RbSi2O4(OH) (space group Pna21, No. 33) | HSE06 | calculated least direct gap: 6.72 eV | calculated band gap with spin-orbit coupling: 6.72 eV
Cs3NaU2Te6 (space group C2/m, No. 12) | HSE06 | calculated least direct gap: 1.96 eV
Sr4Nb2O9 (space group P1, No. 1) | HSE06 | calculated least direct gap: 3.44 eV | calculated band gap with spin-orbit coupling: 3.31 eV
KAcCu2H6 (space group C2/c, No. 15) | HSE06 | calculated least direct gap: 2.15 eV | calculated band gap with spin-orbit coupling: 2.15 eV | calculated least direct gap with spin-orbit coupling: 2.15 eV
Zn2CoTeO6 (space group C2/c, No. 15) | r2SCAN+U | calculated least direct gap: 1.52 eV
AgRuO4 (space group P-1) | HSE06 | calculated least direct gap: 1.31 eV
K2AcPuTe4 (space group P2/m, No. 10) | r2SCAN+rVV10 | calculated least direct gap: 0.98 eV | calculated band gap with spin-orbit coupling: 0.77 eV
Ba3MgRuIrO9 (space group P-3m1, No. 164) | HSE06 | calculated least direct gap: 1.33 eV
PuVCl5 (space group P21/m, No. 11) | HSE06 | calculated least direct gap: 2.27 eV
Rb3Ac3PuS8 (space group R-3m, No. 166) | r2SCAN+rVV10 | calculated least direct gap: 0.98 eV
Nd2HfS5 (space group Pnma) | r2SCAN (remark: 4f levels left out) | calculated least direct gap: 1.35 eV | calculated band gap with spin-orbit coupling: 1.32 eV | calculated least direct gap with spin-orbit coupling: 1.32 eV
TlZnRuF6 (space group Imma, No. 74) | r2SCAN | calculated least direct gap: 0.74 eV | calculated band gap with spin-orbit coupling: 0.70 eV